With r2SCAN+rVV10, we obtain for C₂H₇N₃O₃ (space group Pna2₁) a density-of-states mass of conduction electrons of 8.8 m_e, a Nc at 300 K of 6.6e+20 per cm³, a gap to the next-higher conduction band of 0.00 eV, an effective mass of a hole (m*h) of 6.8 m_e, a valence-band density-of-states effective mass of 10 m_e and an effective density of states for holes at T = 300 K of 7.9e+20 per cm³.
Measurements on BiOF (P4/nmm) find a band gap of 3.4 eV. With TASK, we obtain for BiOF (space group R3̄m) a computed energy gap of 4.54 eV.
Calculations on Fr2NiP2 (space group Cmcm) with r2SCAN+rVV10 yield an energy above the convex hull of 0.0 meV/atom, a density ρ of 6.13 g/cm3 and a formation energy per atom including spin-orbit coupling of -0.554 eV/atom.
Calculations on CdSnS2 (space group P4/mmm) with HSE06 hybrid DFT yield a density of states within about 0.2 eV of the Fermi energy of 0.122 states/eV per atom.